First-principles data

According to r²SCAN+rVV10, AgPS3 [P42/mnm] (remark: has imaginary modes) has a most imaginary phonon frequency of -14 cm^-1, a high-frequency edge of the phonon DOS of 615 cm^-1 and a zone-center wavenumber νLO of the highest longitudinal mode of 610 cm^-1.

At the HSE06 hybrid DFT level, conduction electrons in MgAgAs-type TmAuSn shows a largest ratio of power factor to scattering time at 300 K of 15 ×10¹⁰ W/(m K² s), a largest ratio of power factor to scattering time at 600 K of 36 ×10¹⁰ W/(m K² s) and a largest ratio of power factor to scattering time at 900 K of 60 ×10¹⁰ W/(m K² s).